Within DFT-r2SCAN, PtPdNiTi in I-4m2, no. 119 is found to have an energy above hull of 87 meV/atom, a cohesive energy of 5.41 eV/atom, a states at Fermi level of 0.56 per eV per atom, an unenhanced Sommerfeld coefficient of 5.32 mJ/(mol K²), a density of 12.2 g/cm³ and a formation energy with spin-orbit coupling of -0.626 eV/atom.

Within DFT-r2SCAN, Sr6PdCu in R-3 is found to have an energy above hull of 38 meV/atom, a cohesive energy of 2.51 eV/atom, a states at Fermi level of 0.64 per eV per atom, an unenhanced Sommerfeld coefficient of 12.08 mJ/(mol K²) and a density of 3.27 g/cm³.

Ni2PtCo in I-4m2, no. 119 was studied in PBEsol+DMFT, where its electronic heat capacity coefficient γ equals 89.04 mJ/(mol K²).

Within DFT-r2SCAN, Mg6Pd10Cu in P-31m is found to have an energy above hull of 104 meV/atom, a cohesive energy of 3.74 eV/atom, a states at Fermi level of 0.30 per eV per atom, an unenhanced Sommerfeld coefficient of 12.1 mJ/(mol K²) and a density of 8.02 g/cm³.